DFT results

r2SCAN+DMFT at 600 K with a fixed double counting run on Mn₈Nb₃Zr (Cm), double counting: fixed, bands: r2scan, kelvin: 600 finished: magnetic-ion contribution to the states at the poorer edge of the DMFT gap (0 if there is no gap or a wide band sets it) = 0.00 %
r2SCAN run on ordered ScMg₀.₅Zn₁.₅ (P4/mmm) finished: average Sc Bader charge = 1.43 e, average Mg Bader charge = 1.53 e, average Zn Bader charge = -1.46 e
r2SCAN run on Au₃CuLa₂ (Pmm2) finished: stiffness coefficient c11 = 86.1 GPa, stiffness coefficient c12 = 58.0 GPa, stiffness coefficient c13 = 54.8 GPa, stiffness coefficient c22 = 130 GPa, stiffness coefficient c23 = 111 GPa, stiffness coefficient c33 = 133 GPa
LDA run on GaAgSe₂O₈ (C2/m), +2.4% uniaxial strain along [001] (remark: doubtful) finished: hole effective mass mh* harmonically averaged over directions = 3.247 m₀
BEEF-vdW run on AuIr₃Y₄ (P4/mmm) finished: calculated band gap Eg = 0.0 eV
r2SCAN + spin-orbit coupling run on Ba₈As₅F (I-4), free carriers (electrons) finished: Seebeck coefficient α for a doping density of 1e+18/cm³ at 600 K = -522 μV K⁻¹, Seebeck coefficient α for a doping density of 1e+19/cm³ at 600 K = -327 μV K⁻¹, Seebeck coefficient α for a doping density of 1e+20/cm³ at 600 K = -155 μV K⁻¹, Seebeck coefficient α for a doping density of 1e+21/cm³ at 600 K = -59 μV K⁻¹
HSE06 run on SnAu₂MgBa (I-4m2) finished: electronic density of states near the Fermi level (within about 0.2 eV) = 0.378 states/eV per atom, G_VRH = 20.37 GPa, Young's modulus (Voigt–Reuss–Hill average) = 54.67 GPa, C11 = 98.93 GPa, C12 = 26.26 GPa, C13 = 49.85 GPa
r2SCAN run on tetragonal sodium tetrathioantimonate (P-42₁c) finished: average Na Bader charge = 0.87 e, average Sb Bader charge = 1.64 e, average S Bader charge = -1.07 e
r2SCAN+U run on V₂Gd₂O₇ (P-1) finished: average Bader volume per Gd atom = 14.6 Å3, average Bader volume per V atom = 8.0 Å3, average Bader volume per O atom = 14.0 Å3
MACE-MPA-0 (machine-learned potential) run on AlPdBaSi₂ (I-4m2), Rb incorporated on the Ba sublattice, 1 in 5 finished: substitutional energy = 1.9 eV
r2SCAN + spin-orbit coupling run on YCuSnSe2S (Cmcm) finished: intrinsic σ/τ along the a axis at 900 K = 0.0026 ×10¹⁸ per Ω m s, intrinsic b-axis conductivity per unit relaxation time (σb/τ) at T = 900 K = 0.0022 ×10¹⁸ per Ω m s, conductivity-to-relaxation-time ratio (undoped, c direction, 900 K) = 0.00065 ×10¹⁸ per Ω m s
r2SCAN shifted to the HSE06 gap run on K2NaGdF6 (Fm-3m) finished: absorption threshold for vertical transitions at α = 10 μm⁻¹ = 9.51 eV, direct optical absorption coefficient α at λ = 589 nm = 0.00 per μm, photovoltaic efficiency limit of a 0.5 μm film from direct optical transitions = 0.0 %
r2SCAN+rVV10 with HSE06 band edges run on Amm2 BaTiO₃ (010)/I4/mmm Bi₂O₂Se (103) finished: band offset VBM(BaTiO₃) − VBM(Bi₂O₂Se) = -1.73 eV
r2SCAN run on Nb₆InTe₃Se₅ (P-6) finished: ε2^inter(3 eV) = 14, ε2^inter(5 eV) = 13
r2SCAN shifted to the HSE06 gap + spin-orbit coupling run on BiSr₄I₅ (C2/m) finished: calculated absorption onset relative to the band gap = 0.06 eV, absorption threshold for vertical transitions at α = 10 μm⁻¹ = 2.87 eV, direct optical absorption coefficient α at λ = 589 nm = 1.8 per μm, photovoltaic efficiency limit of a 0.5 μm film from direct optical transitions = 24.7 %
vdW-DF2 run on Hg₃BeS₄ (P-43m) finished: volume per atom = 25 Å³ per atom
PBEsol run on Sn₂CdZnCu₄S₈ (C2), -2% biaxial strain in the (001) plane finished: volume per atom = 20 Å³ per atom
r2SCAN+rVV10 run on Ti₃Te₄Se₂ (P3m1) finished: ε2^inter(3 eV) = 10, ε2^inter(5 eV) = 5.2
r2SCAN + spin-orbit coupling run on ordered Ba₀.₅Ca₀.₅O₂ (P-1), free carriers (electrons) finished: Seebeck coefficient α for a doping density of 1e+18/cm³ at 900 K = -643 μV K⁻¹, Seebeck coefficient α for a doping density of 1e+19/cm³ at 900 K = -445 μV K⁻¹, Seebeck coefficient α for a doping density of 1e+20/cm³ at 900 K = -254 μV K⁻¹, Seebeck coefficient α for a doping density of 1e+21/cm³ at 900 K = -99 μV K⁻¹
r2SCAN run on RhScSr₂O₅ (Cmc2₁) finished: Sc 3d PDOS per atom integrated over occupied states = 1.3, occupied Sc 3d band center relative to the valence band maximum = -3.56 eV, Rh 4d PDOS per atom integrated over occupied states = 7.4, occupied Rh 4d band center relative to the valence band maximum = -2.35 eV, O 2p PDOS per atom integrated over occupied states = 5.1, occupied O 2p band center relative to the valence band maximum = -3.13 eV
r2SCAN run on Ga₂PdMgSc₄ (R-3m) finished: Sc 3d PDOS per atom integrated over occupied states = 1.9, occupied Sc 3d band center relative to the Fermi level = -1.88 eV, Pd 4d PDOS per atom integrated over occupied states = 9.3, occupied Pd 4d band center relative to the Fermi level = -3.70 eV, Ga 4s PDOS per atom integrated over occupied states = 1.3, occupied Ga 4s band center relative to the Fermi level = -6.66 eV
r2SCAN+U run on VInBr₂F (P4/mmm) finished: E_hull = 96 meV per atom, density = 4.81 g/cc
ωB97X run on Al₃CuP₂S₂ (P-4m2), on the lattice of CuAl3P2Se2 finished: calculated band gap Eg = 7.2 eV
r2SCAN+rVV10 run on Mg (0001)/SnS₂ monolayer contact (remark: the sheet didn't stay whole) finished: unrelaxed separation energy per unit area = 9.090 J/m2, equilibrium interlayer distance deq = 0.535 Å, work function Φ of the contact = 3.866 eV, change in E_vac after adding the 2D layer = 0.587 eV
HSE06 + spin-orbit coupling run on NiP₂Se₆ (C2) finished: undoped Seebeck coefficient at room temperature = 429 μV K⁻¹, undoped Seebeck coefficient at 600 K = 152 μV K⁻¹, undoped Seebeck coefficient at 900 K = 46 μV K⁻¹
r2SCAN run on L21 AlCrCo₂ finished: B0 = 216 GPa
r2SCAN+rVV10 run on amorphous In92Mg8 oxide (remark: a learned potential made the glass) finished: harmonic specific heat at 100 K = 0.167 kJ/(kg K), harmonic specific heat at 150 K = 0.244 kJ/(kg K), harmonic specific heat at 200 K = 0.302 kJ/(kg K), harmonic specific heat at 250 K = 0.344 kJ/(kg K), harmonic specific heat at room temperature = 0.373 kJ/(kg K), harmonic specific heat at 400 K = 0.409 kJ/(kg K)
r2SCAN run on Ga₂PdHf (Cmcm) finished: Hf 5d PDOS per atom integrated over occupied states = 3.0, occupied Hf 5d band center relative to the Fermi level = -2.73 eV, Pd 4d PDOS per atom integrated over occupied states = 9.2, occupied Pd 4d band center relative to the Fermi level = -4.32 eV, Ga 4s PDOS per atom integrated over occupied states = 1.0, occupied Ga 4s band center relative to the Fermi level = -7.65 eV
r2SCAN run on MgRh2SnO6 (R3), (0001) surface, ending in Rh over 3 O and Mg finished: WF = 5.7 eV
r2SCAN+rVV10 run on TbLi₃Te₃ (R-3), (10-11) face finished: γ_surf = 0.5 J/m2
r2SCAN run on Ti2MoRu9 (P-3m1) finished: electronic density of states near the Fermi level (within about 0.4 eV) = 1.107 states/eV per atom
r2SCAN run on LBO (LiB3O5) (Pna21) (remark: without LO-TO splitting) finished: top zone-centre optical mode = 1512 cm^-1